Calculations on SrCa2Ag9 (R-3m, no. 166) with r²SCAN yield a formation enthalpy of -0.23 eV/atom.